Computed values

Within MACE-MPA-0 (machine-learned potential), a Ni(Co) center in trigonal Hf3Co2Zn3 intermetallic [P31m, no. 157] (substituted fraction x = 1/6) is found to have an energy of substitution of -0.21 eV.
Within rVV10, a Sn(Bi) center in tetragonal Cu2InBi2Se2O4 [I4/mmm, no. 139] (substituted fraction x = 1/8) is found to have an energy of substitution of 0.02 eV.
Within r2SCAN meta-GGA, Al substituting for Ge (site 2 of 2) in SnGeTe2 [Pm] (1 in 8) is found to have an energy of substitution of -0.18 eV.
Pb substituting for Sn in Li2Sn2Se3 [P-1] (1 in 10) was studied in HSE06 hybrid DFT (remark: doubtful: the cells may differ in a second way, such as a distortion that only some of them made, so their differences needn't come from the stated change), where its energy of substitution equals -0.37 eV.
Within rMS-RPBEl, an In(Sn) center in orthorhombic CdSnPSb [I2_12_12_1, no. 24] (substituted fraction x = 1/8) (remark: doubtful: it includes the strain energy of another functional's geometry) is found to have an energy of substitution of 0.05 eV.
A Ge(C) center in hexagonal niobium aluminum tin carbide (Nb4AlSnC2) [P-6m2, no. 187] (substituted fraction x = 1/8) was studied in r2SCAN meta-GGA, where its energy of substitution equals 3.62 eV.
Ta substituting for Sc in LaSc2Ga2 [I4/mmm] (1 in 10) was studied in r2SCAN+SOC (remark: doubtful: it includes the strain energy of another functional's geometry), where its energy of substitution equals 1.23 eV.
Ga substituting for Ge (site 1 of 3) in Ge3Si2 [C2/c] (1 in 18) was studied in DFT (PBEsol), where its energy of substitution equals 0.38 eV.